DFT results

[PET-OMat-S (machine-learned potential)] GeN (Pnnm): conventional cell volume (Z = 4) = 120.4 Å³
[PET-OMat-S (machine-learned potential)] Ga5As4Sb (Imm2): conventional cell volume = 499.8 Å³, number of formula units Z = 2, volume per atom = 24.99 Å³
[r2SCAN] silver rhenium oxide (AgReO3) (F-43m): conventional cell volume = 1084 Å³, number of atoms in the cell = 80
[GFN1-xTB (tight binding)] GeC4 (R3m): conventional cell volume (hexagonal axes) = 239.3 Å³, number of atoms in the cell = 30, volume per atom = 7.978 Å³
[r2SCAN] gadolinium cobalt boride (GdCo3B2) (P6/mmm): conventional cell volume = 64.78 Å³, number of atoms in the cell = 6
[r2SCAN] cobalt titanium selenide (CoTi2Se4) (C2/m): conventional cell volume = 265.6 Å³, number of atoms in the cell = 14
[r2SCAN] copper antimonide (Cu2Sb3) (R-3c): conventional cell volume (hexagonal axes) = 647.4 Å³, number of atoms in the cell = 30, volume per atom = 21.58 Å³
[PBEsol] CSi2Ge2 (Cm): conventional cell volume (20 atoms) = 332.8 Å³
[BEEF-vdW] InAlZn2 intermetallic (P4/mmm): conventional cell volume = 76.39 Å³, number of formula units Z = 1, volume per atom = 19.10 Å³
[r2SCAN] Y3MgPd8 intermetallic (R3m): conventional cell volume (hexagonal axes) = 657.4 Å³, number of formula units Z = 3
[r2SCAN] copper gallium germanide (Cu2GaGe) (P21/m): conventional cell volume = 1242 Å³, number of atoms in the cell = 80
[PET-MAD-S 1.6 (machine-learned potential)] SrAl2 intermetallic (I41/amd): conventional cell volume = 328.4 Å³, number of atoms in the cell = 12
[r2SCAN] Ce3ThO8 (Pm-3m): conventional cell volume = 164.6 Å³, number of atoms in the cell = 12, volume per atom = 13.72 Å³
[WC] kesterite-type Cu2ZnSnS4: conventional cell volume (16 atoms) = 316.2 Å³
[vdW-DF-cx] nickel chloride (NiCl2) (Fm-3m): conventional cell volume (Z = 4) = 217.9 Å³
[PBE+D3(BJ)] strontium tin selenide (SrSnSe3) (P63/mmc): conventional cell volume = 281.1 Å³, number of formula units Z = 2, volume per atom = 28.11 Å³
[PET-OMat-S (machine-learned potential)] Pt8Si3Ge (I4/mmm): conventional cell volume = 385.8 Å³, number of atoms in the cell = 24
[r2SCAN+U] magnesium vanadium oxide (Mg6V2O9) (P-31m): conventional cell volume (17 atoms) = 165.1 Å³
[optB88-vdW] NbMoS2Se2 (P3m1): conventional cell volume = 124.7 Å³, number of atoms in the cell = 6
[r2SCAN] barium copper tin selenide (BaCu2SnSe4) (Ama2): conventional cell volume (Z = 4) = 854.4 Å³, volume per atom = 26.70 Å³
[PBEsol] HgCd3Se2Te2 (R3m): conventional cell volume (hexagonal axes) = 751.3 Å³, number of formula units Z = 3, volume per atom = 31.31 Å³
[PBEsol] Mg2SeTe (P3m1): conventional cell volume = 118.3 Å³, number of formula units Z = 1
[HISS] Ba3BiAs4 (Immm): conventional cell volume = 536.6 Å³, number of formula units Z = 2, volume per atom = 33.54 Å³
[PET-OMAD-S (machine-learned potential)] α-cristobalite SiO2: conventional cell volume (12 atoms) = 178.2 Å³
[r2SCAN] Zr2TiN4 (Pnma): conventional cell volume (28 atoms) = 305.8 Å³
[r2SCAN] hexagonal diamond Si (P63/mmc): conventional cell volume = 80.66 Å³, number of atoms in the cell = 4
[AM05] SnCN2 (P63/mmc): conventional cell volume (Z = 2) = 132.7 Å³
[r2SCAN] Ag8Zn4Sc3MoF28 (Pm): conventional cell volume (44 atoms) = 611.6 Å³
[PET-OMAD-S (machine-learned potential)] AgZnVS2O2 (C2): conventional cell volume = 256.6 Å³, number of formula units Z = 2, volume per atom = 18.33 Å³
[r2SCAN] In2AlNAs2 (I-4m2): conventional cell volume (12 atoms) = 261.1 Å³
[PBEsol] vanadium zirconium nitride (V2ZrN) (Cmmm): conventional cell volume = 104.3 Å³, number of atoms in the cell = 8, volume per atom = 13.03 Å³
[r2SCAN] MgBeSi2 (P42/nmc): conventional cell volume = 504.0 Å³, number of atoms in the cell = 32